[DFT-r2SCAN] Ca3NiAl3Si2 (P-62m): resistivity times mean free path along worst axis = 29.6 ×10⁻¹⁶ Ω m²
[DFT-HSE06] cubic ZnS, Cl-on-S substitution adjacent to a Zn monovacancy (Cl_{S}–V_{Zn}) (remark: the host may rearrange around Cl_S–v_Zn(+1)): net spin moment (charge +1) = 0 μB
[MACE-MPA-0 (machine-learned potential)] SnCu6 (R-3m, rhombohedral): formation energy = 0.05 eV per atom
[DFT-r2SCAN] Mo4Nb3Ti2(11-22) slab (P-3m1, trigonal): surface energy = 2.76 J/m²
[DFT-r2SCAN] Ru3Sc2Si5 (Ibam, orthorhombic): states at the Fermi level = 0.14 per eV per atom
[r2SCAN+rVV10] YPr2Cs3Se6 (C2/m, monoclinic) (remark: 4f levels left out): energy above hull = 5 meV/atom, density = 5.09 g/cm³
[DFT-r2SCAN] Pt2Fe (C2/m, monoclinic): log moment slope with log volume = 0.43, hydrostatic bulk modulus = 217 GPa
[r2SCAN+U] pyrochlore V2Er2O7: Curie temperature without 4f moments = 60 K, mean field temperature without 4f moments = 87 K, Curie Weiss temperature without 4f moments = 87 K, magnon bandwidth = 60 meV, spin wave stiffness = 106 meV Å², exchange stiffness = 0.69 pJ/m